First-principles data

Task: estimate the r2SCAN result for tetragonal GaTiSc₂C (P4/mmm, No. 123).
Answer: unit cell volume (5 atoms) 82.61 Å³

Q: What does PBE give for tetragonal PdAgNaH₄ (I-4m2, No. 119)?
A: The unit cell volume (14 atoms) is 163.9 Å³.

Q: What does PBEsol give for triclinic HgLi₂SiS₃Se (P1, No. 1)?
A: The unit cell volume (Z = 1) is 170.9 Å³.

Q: What does WC give for trigonal In₃AsSb₂ (P3m1, No. 156)?
A: The unit cell volume is 198.0 Å³ and the number of atoms in the cell is 6.

Task: estimate the r2SCAN+U+rVV10 result for Ag2MoCl4 (P4/mcc).
Answer: unit cell volume 338.4 Å³ and number of formula units Z 2

Q: What does HSE06 give for tetragonal Ag₂LiSbS₄ (I-4, No. 82)?
A: The unit cell volume (Z = 2) is 377.0 Å³.

Task: estimate the PBE+D3 result for orthorhombic Al₂Ga₃N₂Sb₃ (Imm2, No. 44).
Answer: unit cell volume (20 atoms) 414.5 Å³

Q: What does PBEsol give for δ-CsPbI3 (Pnma)?
A: The unit cell volume is 876.7 Å³ and the number of atoms in the cell is 20.

Q: What does r2SCAN+D3(BJ) give for triclinic SnNbS₂Se₂ (P-1, No. 2)?
A: The unit cell volume is 140.2 Å³, the number of formula units Z is 1 and the volume per atom is 23.36 Å³.

Q: What does PBEsol give for tetragonal Nb₂SrBaO₆ (P4/mmm, No. 123) (remark: doubtful)?
A: The unit cell volume is 132.2 Å³ and the number of atoms in the cell is 10.

Q: What does r2SCAN give for HfCoNiSi2 (C2/m)?
A: The unit cell volume (Z = 4) is 263.4 Å³ and the volume per atom is 13.17 Å³.

Task: estimate the r2SCAN result for rhombohedral PdSr₂ (R-3m, No. 166).
Answer: unit cell volume (hexagonal axes, Z = 3) 353.6 Å³ and volume per atom 39.29 Å³

Q: What does r2SCAN give for tetragonal Pt₈Ta (I4/mmm, No. 139)?
A: The unit cell volume is 277.4 Å³ and the number of atoms in the cell is 18.

Q: What does SevenNet-0 (machine-learned potential) give for LaNiO3 (C2/c) (remark: doubtful)?
A: The unit cell volume (20 atoms) is 234.6 Å³.

Q: What does r2SCAN give for HgCd4Te5 (R3m)?
A: The unit cell volume (hexagonal axes, 30 atoms) is 1057 Å³ and the volume per atom is 35.23 Å³.

Task: estimate the PET-MAD-S 1.6 (machine-learned potential) result for rhombohedral AlCuTe₂ (R-3m, No. 166).
Answer: unit cell volume (hexagonal axes) 272.0 Å³ and number of atoms in the cell 12

Task: estimate the r2SCAN+rVV10 result for tetragonal InCs₅Te₄ (P-42m, No. 111).
Answer: unit cell volume (10 atoms) 601.8 Å³ and volume per atom 60.18 Å³

Q: What does r2SCAN give for orthorhombic ScO₂H (Cmc2₁, No. 36)?
A: The unit cell volume is 170.2 Å³, the number of atoms in the cell is 16 and the volume per atom is 10.64 Å³.

Task: estimate the r2SCAN result for tetragonal PdRuY₂ (P4/mmm, No. 123).
Answer: unit cell volume 81.48 Å³ and number of formula units Z 1

Task: estimate the HSEsol result for orthorhombic ZnHg₂S₃ (Cmc2₁, No. 36).
Answer: unit cell volume 550.1 Å³, number of formula units Z 4 and volume per atom 22.92 Å³

Q: What does r2SCAN give for monoclinic PbHgK₂O₄ (P2/m, No. 10)?
A: The unit cell volume (Z = 1) is 127.2 Å³.

Q: What does r2SCAN+rVV10 give for NdAgTe2 (P-421m)?
A: The unit cell volume (Z = 2) is 250.7 Å³ and the volume per atom is 31.34 Å³.

Q: What does PBEsol give for Mn4CoNi7Al4 (P-43m)?
A: The unit cell volume (16 atoms) is 185.5 Å³ and the volume per atom is 11.60 Å³.

Task: estimate the r2SCAN result for orthorhombic AcSi₂P₂N₇ (Pmn2₁, No. 31).
Answer: unit cell volume 284.6 Å³ and number of atoms in the cell 24

Task: estimate the LDA result for Pd3Al (Pm-3m).
Answer: unit cell volume 55.79 Å³ and number of atoms in the cell 4

Task: estimate the PBEsol result for tetragonal SnTiSr₂O₆ (I4/m, No. 87).
Answer: unit cell volume (20 atoms) 249.9 Å³ and volume per atom 12.50 Å³

Q: What does r2SCAN+rVV10 give for CsPrGeI6 (P312)?
A: The unit cell volume (Z = 1) is 437.4 Å³.

Q: What does PBEsol give for triclinic Ca₃Sr₂Ba₂ (P-1, No. 2)?
A: The unit cell volume is 335.2 Å³ and the number of formula units Z is 1.

Q: What does rev-vdW-DF2 give for tetragonal SnCdO₂ (P4mm, No. 99)?
A: The unit cell volume (Z = 1) is 69.60 Å³ and the volume per atom is 17.40 Å³.

Task: estimate the PBEsol result for HfO (P-62m).
Answer: unit cell volume 73.50 Å³ and number of formula units Z 3

Task: estimate the r2SCAN result for NiPt3Ge2 (Ibam).
Answer: unit cell volume 355.0 Å³ and number of formula units Z 4

Q: What does SCAN give for Zr3Hg (Pm-3n)?
A: The unit cell volume is 171.5 Å³ and the number of atoms in the cell is 8.